First-principles data

Within HSE06+BSE, SiO2 (space group Cc) (+1.5% biaxial strain in the (001) plane, other dimensions held) is found to have an E_b (lowest direct exciton) of 1.453 eV and a n(589 nm) with excitonic effects of 1.543. Experimentally, unstrained SiO2 (tridymite, Cc) has a refractive index of 1.47 (at 589 nm, average over directions). Experimentally, unstrained SiO2 (α-quartz, P3121) has an exciton binding energy of 0.6 eV (single crystal, approximate, absorption edge minus first exciton peak). Within MACE-MPA-0 (machine-learned potential), WTeO₆ (space group P3̄) is found to have an incompressibility of 73 GPa.